Within r2SCAN+rVV10 and r2SCAN, GaPSe₂S₂ (space group P1, #1) (remark: signs depend on the cell's orientation) is found to have a piezoelectric stress coefficient e21 of 0.06 C m⁻², a piezoelectric stress coefficient e22 of 0.03 C m⁻², a piezoelectric stress coefficient e23 of 0.03 C m⁻², a piezoelectric stress coefficient e24 of -0.01 C m⁻², a piezoelectric stress coefficient e25 of -0.04 C m⁻² and a piezoelectric stress coefficient e26 of -0.02 C m⁻².

Within r²SCAN, Bi₂O₂(SO₃) (space group P1, #1) (remark: signs depend on the cell's orientation) is found to have a piezoelectric stress coefficient e21 of 1.19 C m⁻², a piezoelectric stress coefficient e22 of 3.18 C m⁻², a piezoelectric stress coefficient e23 of 0.78 C m⁻², a piezoelectric stress coefficient e24 of 0.00 C m⁻², a piezoelectric stress coefficient e25 of -0.29 C m⁻² and a piezoelectric stress coefficient e26 of -0.33 C m⁻².